Ca2NF (space group Fd-3m) was studied in r²SCAN, where its unit-cell volume equals 985.5 Å³ and its number of formula units Z equals 16.
BaCdSb2 (space group I4/mmm) was studied in r²SCAN, where its unit-cell volume equals 519.5 Å³, its number of atoms in the cell equals 16 and its volume per atom equals 32.47 Å³.